DFT-r2SCAN run on La2Rh2Ga (Immm) finished: energy above hull (E_hull) = 29 meV/atom, cohesive energy of the solid = 5.14 eV atom⁻¹, DOS at the Fermi level = 0.68 per eV per atom, bare electronic specific heat coefficient γ = 8.00 mJ/(mol K²), calculated density = 8.33 g/cm³
r²SCAN+rVV10 run on amorphous Sn–Ga–In–O (18.8 at.% Sn, 10.1 at.% Ga, 7.2 at.% In and 63.8 at.% O) (remark: a learned potential made the glass) finished: S_vib(300 K) = 2.38 k_B per atom, E_ZPE = 68.1 meV/atom
PBEsol+DMFT run on NbTaS3Se (P3m1) finished: Sommerfeld parameter γ = 9.624 mJ/(mol K²)
PET-MAD, harmonic, on a structure that the potential relaxed and DFT didn't run on CuInO (P3) finished: ω_upper/ω_lower of the lowest phonon gap (MLIP, 1 if none) = 1, vibrational zero-point energy calculated with a machine learning force field = 44.9 meV/atom, vibrational entropy at 298 K from a machine-learning potential = 86.1 J/(mol K)
PBEsol+DMFT run on HfZrMoZn (P4mm) finished: Sommerfeld parameter γ = 9.064 mJ/(mol K²)
DFT-r2SCAN run on Y4Fe3B6 (C2/m) finished: phonon contribution to the entropy (T = 50 K) = 18 J/(mol K), phonon contribution to the entropy (T = 100 K) = 72 J/(mol K), phonon contribution to the entropy (T = 200 K) = 177 J/(mol K), phonon contribution to the entropy (T = 298 K) = 263 J/(mol K), phonon contribution to the entropy (T = 600 K) = 454 J/(mol K), phonon contribution to the entropy (T = 1000 K) = 610 J/(mol K)
DFT-r2SCAN run on Ta5Rh4Pd (P4/mmm) finished: energy above hull (E_hull) = 42 meV/atom, cohesive energy of the solid = 7.02 eV atom⁻¹, DOS at the Fermi level = 0.73 per eV per atom, bare electronic specific heat coefficient γ = 17.1 mJ/(mol K²), calculated density = 15.04 g/cm³, E_form (SOC) = -0.458 eV atom⁻¹
DFT-r2SCAN run on V12MoRu3 (P4/mmm) finished: energy above hull (E_hull) = 13 meV/atom, cohesive energy of the solid = 5.31 eV atom⁻¹, DOS at the Fermi level = 0.65 per eV per atom, bare electronic specific heat coefficient γ = 24.5 mJ/(mol K²), calculated density = 7.89 g/cm³
r²SCAN+rVV10 run on Ba6PdSe5 (C2/m) finished: phonon contribution to the entropy (T = 50 K) = 102 J/(mol K), phonon contribution to the entropy (T = 100 K) = 254 J/(mol K), phonon contribution to the entropy (T = 200 K) = 444 J/(mol K), phonon contribution to the entropy (T = 298 K) = 560 J/(mol K), phonon contribution to the entropy (T = 600 K) = 768 J/(mol K), phonon contribution to the entropy (T = 1000 K) = 920 J/(mol K)
r²SCAN, harmonic, at constant volume run on Mg5Ta4O15 (P1) finished: harmonic vibrational heat capacity at 298 K calculated with r2SCAN = 442 J/(mol K)
PET-OMAD-S (machine-learned potential) run on TiPdSi (F-43m) finished: lowest ω_opt(Γ) (< 0 if imaginary) = 259.8 cm⁻¹, mean coefficient of linear thermal expansion at room temperature = 7.287 ×10⁻⁶ K⁻¹, mode-averaged Grüneisen parameter at room temperature = 1.508, isobaric heat capacity C_p at room temperature = 67.53 J/(mol K), entropy at 298.15 K = 77.61 J/(mol K)
PBEsol+DMFT run on Ta2Ti2GeSi (P4mm) finished: Sommerfeld parameter γ = 9.126 mJ/(mol K²)
DFT-r2SCAN run on Y2Sc2Ge2N (I4/mmm) finished: energy above hull (E_hull) = 0.0 meV/atom, cohesive energy of the solid = 5.46 eV atom⁻¹, DOS at the Fermi level = 0.62 per eV per atom, bare electronic specific heat coefficient γ = 10.15 mJ/(mol K²), calculated density = 5.07 g/cm³
DFT-r2SCAN run on Hf4CoCu (P4/mmm) finished: energy above hull (E_hull) = 27 meV/atom, cohesive energy of the solid = 5.87 eV atom⁻¹, DOS at the Fermi level = 0.65 per eV per atom, bare electronic specific heat coefficient γ = 9.24 mJ/(mol K²), calculated density = 12.71 g/cm³, E_form (SOC) = -0.194 eV atom⁻¹
DFT-r2SCAN run on HfZr5Ru4 (P4/mmm) finished: energy above hull (E_hull) = 46 meV/atom, cohesive energy of the solid = 6.56 eV atom⁻¹, DOS at the Fermi level = 0.44 per eV per atom, bare electronic specific heat coefficient γ = 10.4 mJ/(mol K²), calculated density = 9.41 g/cm³, E_form (SOC) = -0.560 eV atom⁻¹
DFT-r2SCAN run on CaLaMg2Au4 (R-3m) finished: energy above hull (E_hull) = 22 meV/atom, cohesive energy of the solid = 3.63 eV atom⁻¹, DOS at the Fermi level = 0.52 per eV per atom, bare electronic specific heat coefficient γ = 9.92 mJ/(mol K²), calculated density = 9.30 g/cm³, E_form (SOC) = -0.758 eV atom⁻¹
r²SCAN+U run on SrZnNi(PO4)2 (P-1) finished: C_V,m at 50 K = 36 J/(mol K), C_V,m at 100 K = 98 J/(mol K), C_V,m at 200 K = 176 J/(mol K), C_V,m at 298 K = 221 J/(mol K), C_V,m at 600 K = 285 J/(mol K), C_V,m at 1000 K = 308 J/(mol K)
PBEsol+DMFT run on Pd3Cu3Sn2 (Pmmm) finished: Sommerfeld parameter γ = 7.592 mJ/(mol K²)
DFT-r2SCAN run on Hf5O2 (C2/c) finished: energy above hull (E_hull) = 24 meV/atom, cohesive energy of the solid = 7.00 eV atom⁻¹, DOS at the Fermi level = 0.26 per eV per atom, bare electronic specific heat coefficient γ = 4.27 mJ/(mol K²), calculated density = 13.42 g/cm³, E_form (SOC) = -1.639 eV atom⁻¹
PBEsol+DMFT run on CaCoSn (P4/nmm) finished: Sommerfeld parameter γ = 16.266 mJ/(mol K²)
r²SCAN+U run on MnZr2TaO8 (C2/m) finished: C_V,m at 50 K = 31 J/(mol K), C_V,m at 100 K = 91 J/(mol K), C_V,m at 200 K = 182 J/(mol K), C_V,m at 298 K = 229 J/(mol K), C_V,m at 600 K = 277 J/(mol K), C_V,m at 1000 K = 292 J/(mol K)
DFT-r2SCAN run on MgTiNb (P4/nmm) finished: energy above hull (E_hull) = 53 meV/atom, cohesive energy of the solid = 4.22 eV atom⁻¹, DOS at the Fermi level = 0.85 per eV per atom, bare electronic specific heat coefficient γ = 6.00 mJ/(mol K²), calculated density = 4.75 g/cm³
PET-MAD, harmonic, at constant volume, on a structure that the potential relaxed and DFT didn't run on LaGa2P3 (Amm2) finished: harmonic vibrational heat capacity at T = 298 K using a machine-learning force field (MLFF) = 135.0 J/(mol K)
DFT-r2SCAN run on Sc5Ni2 (C2/c) finished: energy above hull (E_hull) = 10 meV/atom, cohesive energy of the solid = 4.49 eV atom⁻¹, DOS at the Fermi level = 1.21 per eV per atom, bare electronic specific heat coefficient γ = 19.88 mJ/(mol K²), calculated density = 4.04 g/cm³